Calculated properties

With r2SCAN, we obtain for FeTi3B5 [Cmcm] a unit cell volume of 335.2 Å³ and a number of formula units Z of 4.

Calculations on BeOsSi [I4mm] with r2SCAN yield a unit cell volume of 67.93 Å³, a number of atoms in the cell of 6 and a volume per atom of 11.32 Å³.